Computed values

At the r2SCAN, harmonic, at constant volume level, Ti₄GaC₃ MAX phase shows a r2SCAN harmonic phonon heat capacity at 298 K of 146.4 J/(mol K).

According to r2SCAN+U, Mg3NiO4 (space group Cmmm) has a S_vib at 50 K of 1.6 J/(mol K), a S_vib at 100 K of 13.6 J/(mol K), a S_vib at 200 K of 64.8 J/(mol K), a S_vib at 298 K of 116.8 J/(mol K), a S_vib at 600 K of 236.0 J/(mol K) and a S_vib at 1000 K of 333.6 J/(mol K).

At the r²SCAN level, hexagonal IrAl₃ (space group P6₃/mmc) shows an equilibrium volume at 300 K of 15.44 Å³ per atom, a ρ(300 K) of 7.34 g/cm3, a bulk modulus K0 in the static approximation of 165 GPa, a bulk modulus at 0 K of 162 GPa, a bulk modulus at 300 K of 159 GPa and an isobaric heat capacity at 300 K of 89.2 J/(mol K).

At the r²SCAN level, cubic AgHf₄S₈ (space group F-43m) shows an energy above the hull (EAH) of 47 meV atom⁻¹, an E_coh per atom of 5.61 eV/atom, a N(EF) of 0.29 per eV per atom, a bare Sommerfeld coefficient of 8.8 mJ/(mol K²), a calculated density of 6.13 g/cm3 and a spin-orbit-corrected formation energy per atom of -1.615 eV/atom.

At the r²SCAN level, tetragonal Ru₅AlGe₄ (space group P4/mmm) shows an energy above the hull (EAH) of 24 meV atom⁻¹, an E_coh per atom of 5.40 eV/atom, a N(EF) of 0.19 per eV per atom, a bare Sommerfeld coefficient of 4.6 mJ/(mol K²) and a calculated density of 10.12 g/cm3.

According to r2SCAN+rVV10, monoclinic Y₄SnTe₄ (space group C2/m) has a S_vib at 50 K of 54.9 J/(mol K), a S_vib at 100 K of 153.0 J/(mol K), a S_vib at 200 K of 288.9 J/(mol K), a S_vib at 298 K of 374.4 J/(mol K), a S_vib at 600 K of 529.2 J/(mol K) and a S_vib at 1000 K of 643.5 J/(mol K).

According to r2SCAN, harmonic, at constant volume, cubic Ti₃Al₂O (space group P4₁32) has a r2SCAN harmonic phonon heat capacity at 298 K of 125.4 J/(mol K).

According to r2SCAN+rVV10, quasi-harmonic to first order, at constant pressure, with the electrons' part, if any, orthorhombic magnesium tetraboride (MgB4) (space group Pnma) has a heat capacity at constant pressure at 300 K (r2SCAN) of 70.0 J/(mol K). Measurements on MgB4 (Pnma) find a heat capacity of 70.3 J/(mol K) (298 K).

According to GGA-PBEsol, trigonal LaAl₂Si₂ (space group P-3m1) has a wavenumber of the lowest-lying optical phonon at the Brillouin zone centre (negative if imaginary) of 133.3 cm^-1, an average linear CTE at 300 K of 9.314 10⁻⁶/K, a heat-capacity-weighted average of the mode Grüneisen parameters at 300 K of 1.246, a heat capacity Cp at 300 K of 113.60 J/(mol K) and an absolute entropy at 298.15 K of 138.10 J/(mol K).

At the r²SCAN level, cubic LiPd₆Pt (space group Fm-3m) shows an energy above the hull (EAH) of 0.0 meV atom⁻¹, an E_coh per atom of 4.18 eV/atom, a N(EF) of 1.33 per eV per atom, a bare Sommerfeld coefficient of 25.12 mJ/(mol K²), a calculated density of 11.95 g/cm3 and a spin-orbit-corrected formation energy per atom of -0.197 eV/atom.

According to r²SCAN, hexagonal Ba₃AcIr₂O₉ (space group P6₃/mmc) has an energy above the hull (EAH) of 0.0 meV atom⁻¹, an E_coh per atom of 5.56 eV/atom, a N(EF) of 0.34 per eV per atom, a bare Sommerfeld coefficient of 11.9 mJ/(mol K²), a calculated density of 8.09 g/cm3 and a spin-orbit-corrected formation energy per atom of -2.283 eV/atom.

According to PBEsol+DMFT, monoclinic PdCo₆ (space group C2/m) has a γel of 105.35 mJ/(mol K²).

At the r2SCAN+U, quasi-harmonic to first order, at constant pressure, with the electrons' part, if any level, trigonal CaMn₂O₃ (space group P-3m1) shows a heat capacity at constant pressure at 300 K (r2SCAN+U) of 130.2 J/(mol K).

At the a learned potential, harmonic, on a structure that the potential relaxed and DFT didn't level, monoclinic ordered Mg₀.₅Zn₀.₅Be₂N₂ (space group P2/m) (element: Zn) shows an upper edge divided by lower edge of the lowest-frequency gap in the phonon spectrum computed with a machine-learning force field (1 without a gap) of 1, a zero-point energy from a machine-learned potential of 100.7 meV atom⁻¹, a MLIP vibrational entropy S_vib at 298 K of 51.5 J/(mol K), a MLIP-predicted mean zinc phonon frequency of 168 cm^-1 and a √⟨u²⟩ per Cartesian direction for Zn at T = 298 K (machine-learned force field) of 0.072 Å.

At the PBEsol+DMFT level, hexagonal ZrCr₂AlC₂ (space group P6₃/mmc) shows a γel of 38.742 mJ/(mol K²).

According to r2SCAN, quasi-harmonic to first order, at constant pressure, with the electrons' part, if any, cubic UMn (space group I2₁3) has a heat capacity at constant pressure at 300 K (r2SCAN) of 51.2 J/(mol K).